Calculated properties

DFT (r2SCAN) predicts that monoclinic Y2Co2Cu (C2/c) has a closest Co–Co contact distance of 2.41 Å, a nearest-neighbour Co–Cu distance of 2.50 Å and a nearest-neighbour Y–Co distance of 2.79 Å.
r2SCAN+rVV10 gives HgPSeS2 (P-1) a nearest-neighbour P–S distance of 1.97 Å, a nearest-neighbour P–Se distance of 2.23 Å and a nearest-neighbour Hg–S distance of 2.45 Å.
DFT (r2SCAN) gives monoclinic RuRh3Pt4 (C2/m) a nearest-neighbour Rh–Pt distance of 2.71 Å and a nearest-neighbour Ru–Pt distance of 2.71 Å.
DFT (r2SCAN) predicts that monoclinic Sr2CdO2Cl2 (C2/m) has a nearest-neighbour Cd–O distance of 2.02 Å, a nearest-neighbour Sr–O distance of 2.40 Å and a nearest-neighbour Cd–Cl distance of 3.05 Å.
DFT (r2SCAN) gives Y2Ir3PtSi4 (P-4m2) a nearest-neighbour Ir–Si distance of 2.34 Å, a nearest-neighbour Pt–Si distance of 2.46 Å and a nearest-neighbour Y–Ir distance of 3.10 Å.
DFT (r2SCAN) gives tetragonal PrAlGe (I41md) a nearest-neighbour Al–Ge distance of 2.45 Å and a nearest-neighbour Pr–Al distance of 3.25 Å.
DFT (r2SCAN) predicts that LaTa3O9 (Pnma) has a nearest-neighbour Ta–O distance of 1.95 Å and a nearest-neighbour La–O distance of 2.46 Å.
DFT (r2SCAN) predicts that SrMo2(PO4)3 (R-3c) has a nearest-neighbour P–O distance of 1.52 Å, a nearest-neighbour Mo–O distance of 2.03 Å and a nearest-neighbour Sr–O distance of 2.56 Å.
DFT (r2SCAN) gives cubic LaYZnGa (F-43m) a nearest-neighbour La–Ga distance of 3.18 Å, a nearest-neighbour La–Zn distance of 3.18 Å and a nearest-neighbour Y–Zn distance of 3.18 Å.
DFT (r2SCAN) predicts that orthorhombic V5Rh6Ge (Immm) has a nearest-neighbour V–Rh distance of 2.49 Å, a nearest-neighbour Rh–Ge distance of 2.51 Å and a closest V–V contact distance of 2.62 Å.
DFT (r2SCAN) gives CaPdAu2 (R-3m) a closest Au–Au contact distance of 2.74 Å, a nearest-neighbour Pd–Au distance of 2.76 Å, a nearest-neighbour Ca–Au distance of 3.17 Å and a nearest-neighbour Ca–Pd distance of 3.19 Å.
DFT (r2SCAN) gives triclinic PbCu2(SeO3)3 (P-1) a nearest-neighbour Se–O distance of 1.69 Å, a nearest-neighbour Cu–O distance of 1.92 Å and a nearest-neighbour Pb–O distance of 2.42 Å.
DFT (r2SCAN) predicts that trigonal Sr2Pd4InSn (P-3m1) has a nearest-neighbour Pd–In distance of 2.71 Å, a nearest-neighbour Pd–Sn distance of 2.71 Å and a nearest-neighbour Sr–Pd distance of 3.11 Å.
DFT (r2SCAN) predicts that orthorhombic SrPd2In (Pmma) has a nearest-neighbour Pd–In distance of 2.68 Å, a closest Pd–Pd contact distance of 2.82 Å and a nearest-neighbour Sr–Pd distance of 3.01 Å.
r2SCAN+rVV10 predicts that trigonal LaCuI (P-3m1) has a closest Cu–Cu contact distance of 2.44 Å, a nearest-neighbour La–Cu distance of 3.13 Å and a nearest-neighbour La–I distance of 3.30 Å.
r2SCAN+U+rVV10 gives monoclinic NiCl2·4H2O (P21/c) a nearest-neighbour O–H distance of 0.97 Å, a nearest-neighbour Ni–O distance of 2.05 Å and a nearest-neighbour H–Cl distance of 2.15 Å.